crystal & space group & system & theory & remark & result & lab value \\
\hline
Pb2IBrF2 & P4mm & - & DFT-HSE06 & - & calculated band gap 3.00 eV & - \\
Sc2CoCuSn2 & P3m1 & - & r²SCAN + spin-orbit coupling & - & local orbital moment on Co for spin quantisation along the a axis 0.082 Bohr magnetons & - \\
Sr2Zn3Ga2 & C2/m & - & DFT-r2SCAN & - & hyperbolic bandwidth 0.00 eV; interband ε_2 averaged over 800–2500 nm 31 & - \\
Fm-3m LaSe(100)/R-3c Cr2O3(10-11) & - & - & r²SCAN+rVV10 & this method failed a lab check: work of separation & work of separation per unit area 2.69 J m-2 & - \\
monoclinic hafnium oxide & - & at 600 K & DFT-r2SCAN & - & phononic part of the thermal conductivity for heat flow along the crystallographic a axis 5.9 W/m·K; b-axis lattice thermal conductivity 6.7 W/m·K; κ_L,c 5.2 W/m·K & - \\
ordered FeAl0.5Ga0.5Ge & P4mm & - & SevenNet-l3i5 (machine-learned potential) & - & highest zone-center phonon frequency of the computed cell 284.1 cm^-1; energy relative to the composition-weighted average of FeAlGe and FeGaGe in their P4/nmm forms -2.281 meV per atom & - \\
Fe4CoIr5 & Pmmm & - & DFT-r2SCAN & - & E_f -0.14 eV atom⁻¹ & - \\
K3Sc3ZrSe8 & R-3m & - & r²SCAN+rVV10 shifted to the HSE06 gap & - & zero-frequency electronic refractive index 2.50; clamped-ion dielectric permittivity ε(∞) 6.25; refractive index n (λ = 589 nm) 2.87; long-wavelength Δn 0.274; optical anisotropy Δn (589 nm) 0.553; direct absorption onset at α = 1 μm⁻¹ 2.05 eV & - \\
Li2Pb3PaS6 & C2/m & - & DFT-r2SCAN & - & average volume of lithium atoms by Bader partitioning 4.3 Å^3; average volume of lead atoms by Bader partitioning 24.2 Å^3; average volume of protactinium atoms by Bader partitioning 20.3 Å^3; average volume of sulfur atoms by Bader partitioning 31.2 Å^3 & - \\
LaMg4Pd & Pmma & - & DFT-r2SCAN & - & volume 23.8 Å³/atom & - \\
Mg3Cu2In & P4/mmm & +1.5% biaxial strain in the (001) plane & PET-MAD-S 1.6 (machine-learned potential) & - & strain energy per atom 1.392 meV per atom; average in-plane stress (tensile positive) 0.823 GPa & - \\
gallium arsenide (1 0 0) surface & P42/mnm & 17.3 Å film & HSEsol & - & surface EA 3.93 eV & GaAs (F-43m): surface electron affinity 4 eV (single crystal, (100) face, photoemission yield spectroscopy) \\
Sc5Bi & Cmmm & - & DFT-r2SCAN & - & E_f -0.25 eV atom⁻¹ & - \\
Zr3SiC & Pm-3m & - & DFT-r2SCAN & - & volume 17.8 Å³/atom & - \\
MgSn2Sb2 & Cmc21 & - & DFT-r2SCAN & - & E_f -0.02 eV atom⁻¹ & - \\
Cd2ZnSe3 & Imm2 & Se on Cd's site & r²SCAN+rVV10 with HSE06 band edges & - & zero-phonon line for electron capture in charge state +1 1.26 eV; E_rel (e⁻ capture at q = +1) 0.47 eV; mean energy of the phonons coupled to electron capture by a center of charge +1 19 meV; lower bound to the Huang-Rhys S factor for electron capture at a centre in charge state +1 24.9; classical barrier height E_b for radiationless electron capture at defect charge +1 0.34 eV; free-to-bound emission peak (radiative electron capture, initial q = +1) 0.79 eV & - \\
AgCuPO4 & C2/m & - & r²SCAN+rVV10 & - & ρ_calc 5.27 g/cm3; E_coh 4.69 eV atom⁻¹ & - \\
Zr(PO4)F & C2/c & aluminum atom occupying a zirconium lattice site & r²SCAN with HSE06 band edges & further charges may be stable & photoluminescence linewidth at 300 K for recombination of a conduction-band electron with the defect in charge state 0 0.91 eV & - \\
Y4InSe3 & Cmmm & - & r²SCAN+rVV10 & - & CIELAB lightness L* 69; redness (a*) 2; CIELAB b* 3; CIELAB chroma C* 3 & - \\
La2Ag2O2TeSe & P4mm & holes & r²SCAN + spin-orbit coupling & - & maximum power factor per unit relaxation time (PF/τ) for Seebeck magnitudes ≥ 100 μV/K at 300 K 4.0 ×10¹⁰ W/(m K² s); maximum power factor per unit relaxation time (PF/τ) for Seebeck magnitudes ≥ 100 μV/K at 600 K 19 ×10¹⁰ W/(m K² s) & - \\
CsCaNpCl6 & P-31c & 237Np Mössbauer spectrum & DFT-r2SCAN & - & δ_IS (Np, rel. to NpAl2) 29 mm/s & - \\
Sr2Ag(PO4)2 & C2/m & at 300 K & DFT-r2SCAN & - & 50% quantile of the κ_L-weighted phonon frequency distribution 54 cm^-1; 90% quantile of the κ_L-weighted phonon frequency distribution 177 cm^-1 & - \\
Sc2Ni2Zn & C2/c & - & DFT-r2SCAN & - & absolute value of eQV_zz/h at the nickel nucleus 18.5 MHz; highest NQR transition frequency for Ni 9.43 MHz; V_zz(Zn) -4.89 ×10²¹ V/m²; asymmetry parameter η of the Zn EFG tensor 0.26; absolute value of eQV_zz/h at the zinc nucleus 14.4 MHz; highest NQR transition frequency for Zn 4.27 MHz & - \\
K3CoRh2Se6 & C2/m & - & DFT-r2SCAN & - & band gap E_g neglecting spin-orbit coupling (r2SCAN) 1.05 eV & - \\